Computed values

Formula; Space group; Functional; RPA formation energy [eV per atom]; RPA cohesive energy [eV per atom]
monoclinic NbAlBeMgN4; No. 7; the RPA on formation and cohesion (on r2SCAN's orbitals); -1.13; 5.36
ScPdB; Pmmm; the RPA on formation and cohesion (on r2SCAN's orbitals); -0.81; 5.18